DFT results

ScTi10Pt2B18 (space group Cmmm); r2SCAN; magnetic moment per formula unit: 0.00 μB
ScZn2Ge3 (space group R-3m); r2SCAN; magnetic moment per formula unit: 0.00 μB
pyrochlore Lu2V2O7 (space group Fd-3m); r²SCANh; magnetic moment per formula unit: 2.00 μB
MnVCo6Ga4 (space group C2/m); r²SCAN+rVV10 (remark: doubtful; another spin order may be lower); magnetic moment per formula unit: 6.96 μB
K2SiO3 (space group Cmcm); r2SCAN; magnetic moment per formula unit: 0.00 μB
Cs3BaPb2Po(CO3)2F3 (space group P3m1); PBE0; magnetic moment per formula unit: 0.00 μB
Mn2Pd2Au5 (space group Cc); r2SCAN; magnetic moment per formula unit: 0.00 μB
GeAs2O4F2 (space group C2/c); PBE; magnetic moment per formula unit: 0.00 μB
RhI2Br (space group C2/m); r²SCAN+D4; magnetic moment per formula unit: 0.00 μB
Ba2Mn2Zn2As2Te3 (space group I-4m2); r²SCAN+rVV10; magnetic moment per formula unit: 0.00 μB
MnRhPtAu (space group Pmmm); PBEsol; magnetic moment per formula unit: 0.00 μB
EuSc(BO3)2 (space group R-3); r2SCAN; magnetic moment per formula unit: 6.0 μB